Computed values

With PBEsol+DMFT, we obtain for V2MoN3 (space group R32) a Sommerfeld constant of 7.938 mJ/(mol K²). With PBEsol+DMFT, we obtain for CoNiAs (space group Pnma) a Sommerfeld constant of 2.853 mJ/(mol K²).